Simulation summary

formula & symmetry & case & method & result \\
\hline
Ge & - & substitutional Sn complexed with substitutional N & r2SCAN meta-GGA & lowest energy found at a separation of 4.01 Å relative to the nearest-neighbor pair (charge state +1) 0.46 eV; lowest energy found at a separation of 4.71 Å relative to the nearest-neighbor pair (charge state +1) 0.57 eV; lowest energy found at a separation of 5.68 Å relative to the nearest-neighbor pair (charge state +1) 0.53 eV \\
bixbyite In₂O₃ & Ia3̄ & substitutional W on the In site complexed with substitutional Al on the In site & r2SCAN meta-GGA & lowest energy found at a separation of 5.08 Å relative to the nearest-neighbor pair (charge state +3) 0.40 eV; lowest energy found at a separation of 5.13 Å relative to the nearest-neighbor pair (charge state +3) 0.36 eV \\